{"compound": "La3Si2", "space_group": "P4/mbm", "method": "DFT-PBEsol", "unit cell volume [Å³]": 267.7, "number of formula units Z": 2}
{"compound": "Pt4GeSn", "space_group": "P-6m2", "method": "MACE-MPA-0 (machine-learned potential)", "unit cell volume [Å³]": 99.40, "number of formula units Z": 1, "volume per atom [Å³]": 16.57}
{"compound": "Al2PSb", "space_group": "P3m1", "method": "PET-OMat-S (machine-learned potential)", "conventional cell volume [Å³]": 101.0, "number of formula units Z": 1}
{"compound": "Ba2ZrTiO6", "space_group": "Fm-3m", "method": "DFT-PBE", "volume of the conventional unit cell [Å³]": 559.8, "number of formula units Z": 4}
{"compound": "Hf2Pd3Ag", "space_group": "P4mm", "method": "DFT-r2SCAN", "cell volume V (Z = 1) [Å³]": 103.2}
{"compound": "Na2CaO2", "space_group": "P-3m1", "method": "HSE06+D3", "unit cell volume (Z = 1) [Å³]": 64.45}
{"compound": "Ag3In2", "space_group": "P-3m1", "method": "MACE-MPA-0 (machine-learned potential)", "unit cell volume (5 atoms) [Å³]": 110.3}
{"compound": "NbTiN2", "space_group": "P-3m1", "method": "DFT-PBE", "unit cell volume (Z = 1) [Å³]": 41.72}
{"compound": "YAl2", "space_group": "P6/mmm", "method": "DFT-r2SCAN", "volume of the unit cell [Å³]": 63.19, "number of atoms in the cell": 3}
{"compound": "Cr3Mo3Ge2", "space_group": "R32", "method": "DFT-PBEsol", "unit cell volume (hexagonal axes, Z = 3) [Å³]": 318.3, "volume per atom [Å³]": 13.26}
{"compound": "Zr6PtPd", "space_group": "Pm-3", "method": "DFT-PBEsol", "cell volume V [Å³]": 157.2, "number of atoms in the cell": 8}
{"compound": "Pt3Pd2Ni3Si4", "space_group": "Pm", "method": "SevenNet-0 (machine-learned potential)", "remark": "doubtful: it relaxed to a cell whose proportions differ from the given one's by over 8%", "unit-cell volume (Z = 1) [Å³]": 161.8}
{"compound": "Pb6HgSTe6", "space_group": "R3m", "method": "DFT-PBEsol", "cell volume (hexagonal axes, Z = 3) [Å³]": 1314}
{"compound": "Cu7Ga", "space_group": "P2/m", "method": "PET-OMAD-S (machine-learned potential)", "unit cell volume [Å³]": 93.77, "number of atoms in the cell": 8}
{"compound": "RbCu2TaO5", "space_group": "P4/mmm", "method": "r2SCAN+rVV10", "unit cell volume [Å³]": 125.0, "number of atoms in the cell": 9}
{"compound": "SiO2", "space_group": "P6322", "method": "DFT-PBE", "unit cell volume [Å³]": 195.4, "number of formula units Z": 4}